DFT results

PBE predicts that thallium metavanadate (TlVO3) [Pbcm] has a unit cell volume (20 atoms) of 360.4 Å³ and a volume per atom of 18.02 Å³.
PBEsol predicts that Ag1 Mn1 [Pm-3m] (remark: not the ground state) has a unit cell volume of 31.52 Å³, a number of atoms in the cell of 2 and a volume per atom of 15.76 Å³.
TM gives Ag3 Au1 In1 Ni1 [P-6m2] a unit cell volume of 99.22 Å³ and a number of atoms in the cell of 6.
OFR2 gives Cd5OS4 [I-4m2] a unit cell volume (20 atoms) of 457.9 Å³.
LDA predicts that Al1 In1 Se1 Te3 Zn1 [P1] has a unit cell volume of 199.6 Å³ and a number of formula units Z of 1.
PBEsol gives Hf1 P2 Sr1 [R-3m] a unit cell volume (hexagonal axes) of 262.3 Å³, a number of formula units Z of 3 and a volume per atom of 21.86 Å³.
r²SCAN+rVV10 gives Mo3 S8 Tl1 V1 [R-3m] a unit cell volume (hexagonal axes) of 1707 Å³ and a number of formula units Z of 6.
PBEsol predicts that Ni3 Pd8 Pt1 [P1] has a unit cell volume (12 atoms) of 165.1 Å³.
SevenNet-l3i5 (machine-learned potential) gives Y2Pd5Si2 [P4/mmm] a unit cell volume (9 atoms) of 158.8 Å³.
r2SCAN gives Mg1 O3 Pb1 [R-3] a unit cell volume (hexagonal axes) of 365.7 Å³ and a number of formula units Z of 6.
r2SCAN predicts that Hf1 N3 Zr2 [I4/mmm] has a unit cell volume (Z = 2) of 142.9 Å³.
r²SCAN+D3(BJ) predicts that Ga2 S1 Te1 [P63mc] has a unit cell volume of 206.7 Å³ and a number of formula units Z of 2.
r²SCAN-L predicts that C2 Ge3 Sn1 [P3m1] has a unit cell volume (6 atoms) of 103.3 Å³.
r²SCAN+D4 predicts that antimony (Sb) [P63/mmc] has a unit cell volume (2 atoms) of 58.61 Å³.
HSE06 predicts that F1 K3 O4 Se1 [I4/mcm] has a unit cell volume (36 atoms) of 629.6 Å³.
r2SCAN gives Ir1 Mg4 Rh1 Sn2 [P-6m2] a unit cell volume (8 atoms) of 153.4 Å³ and a volume per atom of 19.18 Å³.
r2SCAN gives Mn2Co3Ge [R-3m] a unit cell volume (hexagonal axes) of 231.5 Å³ and a number of atoms in the cell of 18.
r²SCAN+D4 gives B1 F6 N1 S2 [Imm2] a unit cell volume (20 atoms) of 356.0 Å³ and a volume per atom of 17.80 Å³.
r²SCAN+rVV10 predicts that Ti2CS [P63/mmc] has a unit cell volume (8 atoms) of 99.04 Å³.
r²SCAN+U gives lanthanum cobaltite (LaCoO3) [Pnma] a unit cell volume of 231.8 Å³ and a number of formula units Z of 4.
PBEsol predicts that In2Al5As4Bi3 [R3m] has a unit cell volume (hexagonal axes, 42 atoms) of 1177 Å³.
rVV10 predicts that PbTaSe2 [P-6m2] has a unit cell volume of 101.9 Å³ and a number of formula units Z of 1.
r2SCAN gives NaPd2Tl3 [P6/mmm] a unit cell volume (Z = 1) of 152.3 Å³.
PBEsol predicts that Al2 Fe1 Rh3 [P4/mmm] has a unit cell volume of 78.43 Å³ and a number of formula units Z of 1.
r2SCAN gives C1 Fe2 Y2 [R-3m] a unit cell volume (hexagonal axes) of 264.3 Å³, a number of atoms in the cell of 15 and a volume per atom of 17.62 Å³.
r2SCAN gives Hf1 Si4 Zr1 [P-1] a unit cell volume of 197.6 Å³ and a number of atoms in the cell of 12.
r²SCAN+U predicts that In3Ga4V9O24 [P-3m1] has a unit cell volume of 448.4 Å³, a number of formula units Z of 1 and a volume per atom of 11.21 Å³.
PET-OMat-S (machine-learned potential) gives Co2 Ir3 Ru2 [C2/m] a unit cell volume (Z = 2) of 186.9 Å³.
HSE06 predicts that Ra(N3)F [P4/nmm] has a unit cell volume (10 atoms) of 182.1 Å³ and a volume per atom of 18.21 Å³.
r2SCAN gives Ag1 Au6 Ga1 Sr2 [C2/m] a unit cell volume (20 atoms) of 473.0 Å³.
HSEsol predicts that Bi1 Li1 Se2 [P-3m1] has a unit cell volume of 94.00 Å³ and a number of atoms in the cell of 4.
r2SCAN predicts that Au1 In1 La1 Sr1 [F-43m] has a unit cell volume (16 atoms) of 473.4 Å³.